DFT results

optB88-vdW predicts that Au3ZnGa2 in P4/mmm has a calculated band gap Eg of 0.0 eV.
r2SCAN predicts that Sc2ZrTiCu8 in I4/mmm has a calculated band gap Eg of 0.0 eV.
r2SCAN predicts that Li4NiPdCu2H12 in R-3m has a calculated band gap Eg of 0.0 eV.
HSE06 gives Rb3BiSb2O6 in P-3m1 a calculated band gap Eg of 2.4 eV.
HSE06 predicts that MoIr2 in P6/mmm (on the lattice of MoNi2) has a calculated band gap Eg of 0.0 eV.
HSE06 gives BaIrO4 (barium iridium oxide) in P-1, No. 2 a calculated band gap Eg of 1.8 eV.
HSE06 gives ordered Ba0.8Sr0.2SnO3 in R-3m, No. 166 a calculated band gap Eg of 2.6 eV.
r2SCAN gives the Ti-Al compound TiAl2 in Cmcm, No. 63 (keeping the TiSi2 lattice) a calculated band gap Eg of 0.0 eV.